Computed values

Formula  Symmetry  Functional  mh* (Fröhlich model) [mₑ]  Frohlich mass (electron) [mₑ]
double perovskite Sr2YNbO6  -  r2SCAN  9.1  0.95
orthorhombic barium titanium oxide BaTiO3  Amm2  r2SCAN  2.0  0.94